DFT results

## Mg2ZnTeO6 (R3)
r²SCAN results
electronic permittivity: 3.60
ionic permittivity: 8.00
refractive index: 1.90
birefringence: 0.000
reflectance below the gap: 0.096
electronic polarisability: 11.8 Å³ per formula unit